{"compound": "Ce2AlTaN5", "space_group": "#36", "method": "DFT-r2SCAN", "largest sphere-integrated spin magnetic moment [μ_B]": 0.40, "average spin splitting in the highest 1 eV of occupied states [eV]": 0.003, "splitting between spin-up and spin-down bands averaged over the bottom 1 eV of empty states [eV]": 0.005, "ΔE (lowest non-altermagnetic order minus lowest altermagnetic order) [meV per magnetic atom]": -2.7}
{"compound": "Cr4Mn", "space_group": "#87", "method": "DFT-r2SCAN", "largest sphere-integrated spin magnetic moment [μ_B]": 3.49}
{"compound": "Rb2PbPuTe4", "space_group": "#10", "method": "r²SCAN+rVV10", "largest sphere-integrated spin magnetic moment [μ_B]": 4.60}
{"compound": "Rb4Pa3NpO12", "space_group": "#229", "method": "DFT-r2SCAN", "largest sphere-integrated spin magnetic moment [μ_B]": 1.83}
{"compound": "NaYbMnO3", "space_group": "#63", "method": "r²SCAN+U", "largest sphere-integrated spin magnetic moment [μ_B]": 3.71, "ΔE (lowest non-altermagnetic order minus lowest altermagnetic order) [meV per magnetic atom]": -29}
{"compound": "Cu2ZnO4", "space_group": "#160", "method": "DFT-r2SCAN", "largest sphere-integrated spin magnetic moment [μ_B]": 0.93}
{"compound": "PuHI2", "space_group": "#160", "method": "r²SCAN+rVV10", "largest sphere-integrated spin magnetic moment [μ_B]": 4.42}
{"compound": "CrTiO3", "space_group": "#1", "method": "r²SCAN+U", "largest sphere-integrated spin magnetic moment [μ_B]": 2.44}
{"compound": "ZnFeP2O7", "space_group": "#2", "method": "r²SCAN+U", "largest sphere-integrated spin magnetic moment [μ_B]": 3.39}
{"compound": "Na5LiNi2(CO3)2(PO4)2", "space_group": "#6", "method": "r²SCAN+U", "largest sphere-integrated spin magnetic moment [μ_B]": 1.71}
{"compound": "Cs3W2Cl9", "space_group": "#194", "method": "r²SCAN+U+rVV10", "largest sphere-integrated spin magnetic moment [μ_B]": 1.78, "ΔE (lowest non-altermagnetic order minus lowest altermagnetic order) [meV per magnetic atom]": -2.1}
{"compound": "CrSnSe4", "space_group": "C2/m", "method": "r²SCAN+rVV10", "largest sphere-integrated spin magnetic moment [μ_B]": 2.77}